DFT results

orthorhombic Ag₉Li (#47) by r2SCAN+SOC => unit cell volume (Z = 1) 170.4 Å³
InP by PET-OMAD-S (machine-learned potential) => unit cell volume (Z = 4) 203.4 Å³